First-principles data

[r²SCAN + spin-orbit coupling] FeGeSe in P21/c (remark: The undoped crystal's own electrons and holes change the coefficient by 10 μV/K or more up to 10²⁰ per cm³ at 600 K and up to 10²⁰ at 900 K, and the second set's often at heavier doping and lower temperature too. Those values, of which some even have their sign reversed, hang on the gap, and on giving electrons and holes the same relaxation time. r2SCAN usually makes a gap too narrow): undoped Seebeck coefficient (best conducting, 300 K) = -144 μV/K, undoped Seebeck coefficient (best conducting, 600 K) = -138 μV/K, undoped Seebeck coefficient (best conducting, 900 K) = -254 μV/K, undoped Seebeck coefficient (second, 300 K) = -686 μV/K, undoped Seebeck coefficient (second, 600 K) = -378 μV/K, undoped Seebeck coefficient (second, 900 K) = -115 μV/K
[r²SCAN + spin-orbit coupling] Sr3ZnSb2O9 in P-3m1: undoped Seebeck coefficient (a, 900 K) = -596 μV/K, undoped Seebeck coefficient (c, 900 K) = -763 μV/K
[HSE06 + spin-orbit coupling] Ca2InN in Cmcm: undoped Seebeck coefficient (300 K) = 16 μV/K, undoped Seebeck coefficient (600 K) = 19 μV/K, undoped Seebeck coefficient (900 K) = 17 μV/K
[HSE06 + spin-orbit coupling] MoTe2 in P-6m2: undoped Seebeck coefficient (a, 600 K) = -149 μV/K, undoped Seebeck coefficient (a, 900 K) = -118 μV/K
[r²SCAN + spin-orbit coupling] Ag2BeSnS4 in I-4: undoped Seebeck coefficient (a, 900 K) = -549 μV/K, undoped Seebeck coefficient (c, 900 K) = -639 μV/K
[HSE06 + spin-orbit coupling] YCuZnAs2 in P3m1: undoped Seebeck coefficient (300 K) = 133 μV/K, undoped Seebeck coefficient (600 K) = 50 μV/K, undoped Seebeck coefficient (900 K) = 30 μV/K
[r²SCAN + spin-orbit coupling] BaLaAuSe2S in Cmcm: undoped Seebeck coefficient (a, 900 K) = -292 μV/K, undoped Seebeck coefficient (c, 900 K) = -373 μV/K
[r²SCAN + spin-orbit coupling] AuBS2 in C2/c: undoped Seebeck coefficient (900 K) = 273 μV/K
[r²SCAN + spin-orbit coupling] rhombohedral BaBiO3 in R-3 (remark: The undoped crystal's own electrons and holes change the coefficient by 10 μV/K or more up to 10¹⁸ per cm³ at 300 K, up to 10²⁰ at 600 K and up to 10²⁰ at 900 K, and the second set's often at heavier doping and lower temperature too. Those values, of which some even have their sign reversed, hang on the gap, and on giving electrons and holes the same relaxation time. r2SCAN usually makes a gap too narrow. HSE06 gives these bands a gap of 0.67 eV): undoped Seebeck coefficient (300 K) = -165 μV/K, undoped Seebeck coefficient (600 K) = -85 μV/K, undoped Seebeck coefficient (900 K) = -65 μV/K
[HSE06 + spin-orbit coupling] Ga2SiSe in I-42d: undoped Seebeck coefficient (a, 900 K) = -334 μV/K, undoped Seebeck coefficient (c, 900 K) = -424 μV/K
[r²SCAN + spin-orbit coupling] La3RhO6 in R-3 (remark: The undoped crystal's own electrons and holes change the coefficient by 10 μV/K or more up to 10¹⁸ per cm³ at 900 K, and the second set's often at heavier doping and lower temperature too. Those values hang on the gap, and on giving electrons and holes the same relaxation time. r2SCAN usually makes a gap too narrow. HSE06 gives these bands a gap of 3.23 eV; The holes are so heavy that they may hop rather than move in bands, which the calculation assumes): undoped Seebeck coefficient (900 K) = -617 μV/K
[HSE06 + spin-orbit coupling] GaSb: undoped Seebeck coefficient (600 K) = -382 μV/K, undoped Seebeck coefficient (900 K) = -276 μV/K